Simulation summary

Sc3GeN in No. 127 / DFT-r2SCAN / S_vib(50 K): 9.0 J/(mol K) / S_vib(100 K): 35.5 J/(mol K) / S_vib(200 K): 88.5 J/(mol K) / S_vib(298 K): 129.0 J/(mol K) / S_vib(600 K): 210.0 J/(mol K) / S_vib(1000 K): 272.0 J/(mol K)
Cu2CaLi2As2 in No. 166 / DFT-r2SCAN / E_hull: 0.0 meV/atom / cohesive energy per atom: 3.43 eV per atom / density of states at the Fermi level: 0.12 per eV per atom / unrenormalized Sommerfeld coefficient γ_0: 1.96 mJ/(mol K²) / density: 4.67 g cm⁻³
Ag2CoRb3H9 in No. 166 / DFT-r2SCAN / E_hull: 83 meV/atom / cohesive energy per atom: 2.35 eV per atom / density of states at the Fermi level: 0.19 per eV per atom / unrenormalized Sommerfeld coefficient γ_0: 6.8 mJ/(mol K²) / density: 4.20 g cm⁻³
In6Ni5La7Ge3 in No. 174 / DFT-r2SCAN / E_hull: 0.0 meV/atom / cohesive energy per atom: 4.34 eV per atom / density of states at the Fermi level: 0.53 per eV per atom / unrenormalized Sommerfeld coefficient γ_0: 26.2 mJ/(mol K²) / density: 7.40 g cm⁻³